First-principles data

## GeN2Zn (R3m)
PET-OMAD-S (machine-learned potential) results
lowest zone-centre optic mode frequency (negative when imaginary): 120.1 1/cm
isotropically averaged linear thermal expansion coefficient (TEC) at 300 K: 5.065 ×10⁻⁶ K⁻¹
CTE perpendicular to c at 300 K: 2.961 ×10⁻⁶ K⁻¹
linear thermal expansion coefficient parallel to the c axis at 300 K: 9.274 ×10⁻⁶ K⁻¹
macroscopic Grüneisen parameter at 300 K: 0.904
isobaric heat capacity at 300 K: 73.84 J/(mol K)